DFT results

trigonal Pt2Al3 (space group P-3m1, no. 164) by PBEsol → DOS near E_F (about ±0.2 eV) 0.173 states/eV per atom, orientationally averaged unscreened plasma frequency 5.434 eV, in-plane Drude plasma frequency 5.933 eV, unscreened plasma frequency along c 4.267 eV, mean ρ_0 × λ over crystal directions 17.11 10⁻¹⁶ Ω m², in-plane ρ_0 × λ (⊥ c) 14.34 10⁻¹⁶ Ω m²
AgSnAsSe3 (space group P21/m) by r2SCAN+rVV10 → calculated electronic band gap 0.58 eV
tetragonal ZrIn2Al (space group P4/mmm, no. 123) by r2SCAN → C_abs/V of a small sphere in water (400–700 nm) 14 μm²/μm³, C_abs/V of a small sphere in water (700–1350 nm) 5.5 μm²/μm³
tetragonal ScPd5In4 (space group P4/mmm, no. 123) by r2SCAN → ρλ along the worst axis 14.6 ×10⁻¹⁶ Ω m²
tetragonal Pt5SiSb(001) (space group P4/mmm, no. 123) by r2SCAN → work function φ 4.63 eV
Ti6InBi (space group Pm-3) by PBEsol → formation energy per atom -0.17 eV atom⁻¹
hexagonal ZrRu2(11-20) (space group P63/mmc, no. 194) by r2SCAN → surface energy per unit area 2.44 J/m^2
trigonal Ge6W8Mo3As6Te5Se2S15 (space group P3, no. 143) by Boltzmann equation in r2SCAN+rVV10 → coherence fraction κ_C/(κ_P + κ_C) at 300 K from r2SCAN BTE calculations 2.00 %, average phonon linewidth-to-frequency ratio at 300 K from the Boltzmann transport equation with r2SCAN 0.30 %, r²SCAN+rVV10 κ_l,avg at T = 300 K 33.7 W/m·K